Simulation summary

Mg<sub>2</sub>Si<sub>2</sub>PSb<sub>3</sub> [C2]; optB86b-vdW; cell volume: 443.8 Å³; number of formula units Z: 2; volume per atom: 27.73 Å³
SrSnO<sub>2</sub> [Pmmn]; DFT-r2SCAN; cell volume: 169.3 Å³; number of atoms in the cell: 8